First-principles data

Within rVV10, Cs2Ba3(P2O7)2 (#19) is found to have a cell volume V (Z = 4) of 1639 Å³.
PtPb4 (#68) was studied in MACE-MPA-0 (machine-learned potential), where its volume of the unit cell equals 572.4 Å³, its number of formula units Z equals 4 and its volume per atom equals 28.62 Å³.
hexagonal PdTe was studied in r2SCAN+rVV10, where its volume of the conventional unit cell equals 85.96 Å³ and its number of atoms in the cell equals 4.
Within PET-OMAD-S (machine-learned potential), Al4CuIr (#97) is found to have a volume of the unit cell of 180.1 Å³ and a number of atoms in the cell of 12.